Simulation summary

MGGAC run on HoCo3B2 [P6/mmm] finished: largest spin moment on one atom = 3.674 μB; vs observed: HoCo3B2 (phase not stated): ordered moment 5.08 μB (for Ho, 4.5 K, neutron diffraction)
PBEsol+SOC run on rhombohedral rubidium neodymium oxide RbNdO2(11-20) [R-3m], 3.6 Å slab finished: largest spin moment on one atom = 2.755 μB, largest orbital moment on one atom, in size = 1.559 μB
DFT-HSE06 run on tetragonal manganese aluminum telluride MnAl2Te4 [I-42m] finished: largest spin moment on one atom = 4.612 μB
r2SCAN0 run on CsGdSeS [P2/m] finished: largest spin moment on one atom = 7.047 μB
DFT-r2SCAN run on Ag3ReF7 [Cm] finished: largest spin moment on one atom = 2.553 μB
DFT-PBEsol run on rhombohedral chromium molybdenum fluoride CrMoF6 [R-3] finished: largest spin moment on one atom = 3.024 μB
DFT-PBEsol run on tetragonal Li2EuGeS4 [I-42m], (100)-plane biaxial strain: +1.5%, cell clamped out of plane finished: largest spin moment on one atom = 6.616 μB, energy relative to the unstrained cell = 2.497 meV/atom, mean in-plane stress, positive in tension = 1.499 GPa
HISS run on tetragonal Ti2Cu3 intermetallic [I4/mmm], under biaxial strain of +1% in the (001) plane (remark: doubtful: the k-mesh, or the interpolation on it, may be too coarse) finished: largest spin moment on one atom = 0.798 μB
DFT-PBEsol run on BaV3O8 [P21/m] (remark: doubtful) finished: largest spin moment on one atom = 0.739 μB
r2SCAN+rVV10 run on FeBi2F8 [C2/m] finished: largest spin moment on one atom = 3.522 μB
DFT-r2SCAN run on lithium iron lead oxide LiFePb2O6, (010) slab, film thickness ~8 Å, plane indexed on the ordered lattice, Sn replacing the outermost Pb atoms finished: largest spin moment on one atom = 4.030 μB
optPBE-vdW run on monoclinic MoTlOCl4 [C2] finished: largest spin moment on one atom = 0.792 μB
r2SCAN+D3(BJ) run on trigonal lithium ruthenium fluoride LiRuF6 [P312], under biaxial strain of +1% in the (11-20) plane finished: largest spin moment on one atom = 1.831 μB, energy relative to the unstrained cell = 0.544 meV/atom, mean in-plane stress, positive in tension = 0.730 GPa
DFT-r2SCAN run on rhombohedral cadmium molybdenum fluoride CdMoF6 [R-3] finished: largest spin moment on one atom = 1.281 μB
TASK run on monoclinic BaLaFeSnO6 [Pc], FM ordering finished: largest spin moment on one atom = 4.200 μB
HSEsol run on KRb2MoSe4 [I-42m] finished: largest spin moment on one atom = 0.811 μB
DFT-r2SCAN run on rhombohedral calcium manganese tin oxide CaMn2SnO6 [R3] finished: largest spin moment on one atom = 4.105 μB
vdW-DF2 run on orthorhombic UO2Br [Cmcm], +2.4% axial strain along [100] at fixed cross-section finished: largest spin moment on one atom = 1.078 μB, energy relative to the unstrained cell = 11.44 meV/atom, uniaxial stress, positive in tension = 6.734 GPa
PBEsol+SOC run on rhombohedral ruthenium aluminum chloride RuAlCl6 [R-3m] (remark: not the ground state) finished: largest spin moment on one atom = 0.711 μB, largest orbital moment on one atom, in size = 0.697 μB
DFT-HSE06 run on trigonal Ga2B4As3Sb3 [P3m1], neutral arsenic monovacancy (next to 1 B), calculated in a cell of 36 atoms finished: largest spin moment on one atom = 0.304 μB
DFT-r2SCAN run on triclinic Li6CuB4O10 [P1], neutral oxygen monovacancy (site 8 of 10), calculated in a cell of 42 atoms finished: largest spin moment on one atom = 0.677 μB
r2SCAN+SOC run on tetragonal Rb2MoCl4Br2 [I4/mmm] finished: largest spin moment on one atom = 1.699 μB, largest orbital moment on one atom, in size = 0.021 μB
PBEsol+SOC run on rhombohedral potassium gadolinium oxide KGdO2 [R-3m] finished: largest spin moment on one atom = 6.730 μB, largest orbital moment on one atom, in size = 0.019 μB
vdW-DF-C09 run on rhombohedral cesium cadmium nickel fluoride Cs4CdNi3F12 [R-3m] finished: largest spin moment on one atom = 1.640 μB
r2SCAN+rVV10 run on monoclinic lithium iron tin oxide LiFeSn2O6 [C2/c] (remark: not the ground state) finished: largest spin moment on one atom = 4.031 μB
DFT-HSE06 run on rhombohedral lithium molybdenum bromide Li2MoBr6 [R-3] finished: largest spin moment on one atom = 1.662 μB
MGGAC run on trigonal cesium lead manganese bromide Cs2PbMnBr6 [P-3m1] finished: largest spin moment on one atom = 4.586 μB
DFT-HSE06 run on tetragonal cadmium cobalt oxide CdCoO2 [P4/mmm] finished: largest spin moment on one atom = 2.754 μB
SCAN+rVV10 run on K4NiO4 [C2/m], on the lattice of Rb4NiO4 finished: largest spin moment on one atom = 0.966 μB
DFT-HSE06 run on Th3P4-type U3Sb4 finished: largest spin moment on one atom = 2.518 μB; vs observed: ordered moment 1.72 μB (Th3P4 type, for U, U1-4 sites, net moment along [001])
DFT-HSE06 run on LiYbO2, (001) film, about 7 Å thick, with Fe for the outermost Yb finished: largest spin moment on one atom = 3.864 μB
r2SCANh run on EuOH [R-3m], -4.5% biaxial strain in the (0001) plane finished: largest spin moment on one atom = 5.995 μB, energy relative to the unstrained cell = 47.16 meV/atom, mean in-plane stress, positive in tension = -13.29 GPa